Sr3AgGa (space group #63)
functional: r²SCAN+rVV10
volume of the conventional unit cell (20 atoms): 672.8 Å³

CaPtSi (space group P213)
functional: r2SCAN
volume of the conventional unit cell: 255.4 Å³
number of atoms in the cell: 12
volume per atom: 21.28 Å³